Computed values

We ran r²SCAN shifted to the HSE06 gap on ZnTaNbO6 (P21212) and found that its threshold energy for direct absorption of 1 per micrometer is 5.13 eV, its calculated absorption edge offset above E_g is 0.06 eV, its threshold energy for direct absorption of 10 per micrometer is 5.27 eV, its α at 589 nm (direct transitions only) is 0.00 per μm and its ideal solar cell efficiency for a 0.5 μm thick absorber with direct absorption only is 0.0 %.
We ran r2SCAN on Mg3MoN4 (I-42m) and found that its cell volume per atom is 12.8 Å³/atom.
We ran r2SCAN on Th2Zn2In (Cmmm) and found that its bare intraband plasma frequency ħω_p is 2.92 eV, its smallest principal Drude plasma energy ħω_p is 2.68 eV, its lowest bulk plasmon energy is 13.57 eV, its LSPR quality factor −ε′/ε″ (λ = 633 nm) is 0.33, its α_s (opaque sample) is 35 % and its luminous transmittance T_lum for a 10 nm thin film is 15 %.
We ran r2SCAN on ZnC4O4·2H2O (C2/c) and found that its average Zn Bader charge is 1.47 e, its average H Bader charge is 0.64 e, its average C Bader charge is 0.86 e and its average O Bader charge is -1.24 e.
When Ba3Mg4O7 (Immm) is calculated with r2SCAN, the cell volume per atom is 16.7 Å³/atom.
When FeRu3 (Pmm2) is calculated with r2SCAN, the calculated density is 11.69 g/cc, the average nearest-neighbour interatomic distance is 2.578 Å, the lattice parameter along the a axis is 2.668 Å, the cell length b is 4.165 Å, the unit-cell edge length c is 4.592 Å and the average distance from the Fe site to its 12 nearest neighbors is 2.615 Å.
When CsSmSiS4 (P212121) is calculated with r²SCAN+rVV10 and r²SCAN, the highest longitudinal piezoelectric constant e is 0.01 C/m2, the largest longitudinal piezoelectric charge coefficient is 0.1 pC/N, the max. shear d coefficient is 2.2 pC/N, the magnitude of d_h is 0.0 pC/N, the maximum longitudinal piezoelectric voltage coefficient is 1.3 mV m/N and the largest electromechanical coupling k_t² is 0.0 %.
When the (10-11) surface of SrAgAs (P63/mmc) (ending in half a plane of Sr over Ag) is calculated with r2SCAN, the outward shift δz of outer Sr atoms with respect to mid-slab is -0.44 Å.
When the (10-10) surface of Au2Ga2Sn (P63/mmc) (ending in half a plane of Sn over AuGa) is calculated with r2SCAN, the mean in-plane tensile surface stress is -0.8 N/m.
We ran PBEsol+DMFT on Mn5Ga6(001) (Immm) (film 5.9 angstroms in thickness) and found that its largest long-lived d-shell local moment in the paramagnetic state is 3.576 μB and its largest instantaneous d-electron local moment is 3.702 μB.
When La6Rh4Pd (I-42m) is calculated with r2SCAN, the bare intraband plasma frequency ħω_p is 2.92 eV, the smallest principal Drude plasma energy ħω_p is 2.55 eV, the lowest bulk plasmon energy is 10.75 eV, the α_s (opaque sample) is 44 %, the luminous transmittance T_lum for a 10 nm thin film is 23 % and the bandwidth of hyperbolic dispersion is 0.00 eV.
When Mn3C6N8S3 (P-6) is calculated with r²SCAN+rVV10, by a search for non-collinear orders, the total magnetic moment allowing for noncollinear order is 0.00 μB per formula unit.